Compound	Symmetry	System	Functional	Remark	Result	experiment
tetragonal lutetium pyrogermanate	-	-	r2SCAN	-	powder d 0.00 pm/V; largest d with pump and harmonic polarised alike 0.00 pm/V	-
orthorhombic Te₂SeO₇	No. 31	two-dimensional structure, 1L	HSE06+D3(BJ)	-	calculated band gap 4.57 eV	-
ZnSb	Imm2	-	r²SCAN+rVV10	-	colour CIELAB (L*) 72; colour CIELAB (a*) 4; colour CIELAB (b*) 5; colour CIELAB (C*) 6	-
rhombohedral Mg₂CdZn₅O₈	No. 160	Cdᵢ×, 48-atom supercell, referenced to the pure elements	HSE06	-	formation energy 3.85 eV	-
Ir2PtNi	Pmm2	-	PBEsol	-	volume 13.5 Å³ per atom	-
3C-silicon carbide	-	argon hopping between interstitial positions, q = 0	CCSD(T) embedded in RPA+	r2SCAN's value in the smaller cell, where this and the later corrections are taken, differs from the larger cell's by 0.23 eV; The region's orbitals weren't clearly set apart from the rest in both structures, so the two regions may not be alike; this method missed its lab check	migration barrier (in all three dimensions) 1.67 eV	-
monoclinic LiNpMo₂O₈	No. 5	-	r2SCAN	-	sizes of spin moments (with spin-orbit coupling, Np) 3.19 μB	-
monoclinic La₃CoAl	No. 12	-	r2SCAN	-	plasma frequency 2.20 eV; rms Fermi velocity 2.66 ×10⁵ m/s; resistivity times mean free path 29.5 ×10⁻¹⁶ Ω m²; lowest plasma frequency 1.82 eV; highest plasma frequency 2.64 eV; resistivity times mean free path along best axis 21.0 ×10⁻¹⁶ Ω m²	-
a-C-Si-N (21 at.% Si and 16 at.% N, balance C, ρ = 2.196 g/cm³)	-	-	r²SCAN+rVV10	a learned potential made the glass; this method failed its lab check; its conductivities tend to be low	Allen-Feldman thermal conductivity at 300 K 1.17 W/(m K); thermal diffusivity at 300 K 0.685 mm²/s	-
juangodoyite Na₂Cu(CO₃)₂	-	-	r2SCAN	-	magnetisation 0.092 T	-
tetragonal HoIrSi₃	No. 107	-	r²SCAN with spin–orbit coupling	The undoped crystal's own electrons and holes change the coefficient by 10 μV/K or more up to 10²¹ per cm³ at 300 K, up to 10²¹ at 600 K and up to 10²¹ at 900 K, and the second set's often at heavier doping and lower temperature too. Those values hang on the overlap, and on giving electrons and holes the same relaxation time. In the DFT code and without spin-orbit coupling, HSE06 gives these bands no gap	undoped Seebeck coefficient (300 K) 2 μV/K; undoped Seebeck coefficient (600 K) 3 μV/K; undoped Seebeck coefficient (900 K) 4 μV/K	-
trigonal Rb₃LiCr₂Br₉	No. 164	-	r²SCAN+U+rVV10	-	electron effective mass 0.57 electron masses	-
Cs2Pb2O3	R-3m	-	GAM	-	bulk modulus 19 GPa	-
monoclinic Mg₂BN₂Br	No. 15	-	HSE06	without LO-TO splitting	highest zone-center phonon 1763 cm⁻¹	-
Mn2Hf3S8	C2/m	at 600 K	r2SCAN	-	frequency below which heat is carried (50%) 35 cm-1; frequency below which heat is carried (90%) 104 cm-1	-
monoclinic TlRuF₅	No. 15	-	r2SCAN	-	electron density of states mass 16 m_e; effective density of conduction states at 300 K 1.6e+21 per cm³; distance to the next conduction band of its spin 0.00 eV; hole mass 6.5 m_e; hole density of states mass 9.8 m_e; effective density of valence states at 300 K 7.7e+20 per cm³	-
HfSe3	P21/m	at 600 K	r²SCAN+rVV10	-	lattice thermal conductivity 2.1 W/(m K); isotopically pure lattice thermal conductivity 2.1 W/(m K); lattice thermal conductivity in 100 nm grains 1.6 W/(m K); lattice thermal diffusivity 1.2 mm²/s; isochoric heat capacity 1.73 MJ/(m³ K); heat capacity weighted anharmonic linewidth percent of frequency 5.0	-
tetragonal Co₅Zn₄	No. 139	-	r2SCAN	-	colour CIELAB (L*) 80; colour CIELAB (a*) 0.00; colour CIELAB (b*) 7; colour CIELAB (C*) 7	-
SmNiH3	Cmcm	(010) surface	r2SCAN	-	work function 2.76 eV	-
delta-tantalum nitride	-	-	LAK	-	lattice constant a 4.426 Å	a = 4.323 Å (cubic, combustion-synthesized powder)
triclinic ZnInAlTe₃Se	No. 1	-	r²SCAN+rVV10	-	hole mass (at 9° from [1−10]) 0.23 m_e; hole mass (at 18° from the normal to the ab plane) 0.73 m_e; hole mass (at 15° from [110]) 3.1 m_e	-
tetragonal LiAgCrO₄	No. 82	uniaxial strain ∥ [001]: +3.6%, transverse dimensions constant	G0W0+BSE	-	binding energy of the lowest direct exciton 1.595 eV; energy of the lowest bright exciton 3.270 eV; onset of strong absorption (10 per μm) 3.449 eV; reflectance at 589 nm 9.601 %; refractive index at 589 nm 1.898	-
tetragonal CaAu₈Al₄	No. 139	-	r2SCAN	-	mean Bader charge (Ca) 1.47 e; mean Bader charge (Au) -1.11 e; mean Bader charge (Al) 1.86 e	-
rhombohedral SrMnF₆(011̄2) slab	No. 166	F-terminated, with 2 F beneath	r²SCAN+U	-	outer atoms move out from slab middle (F) -0.02 Å	-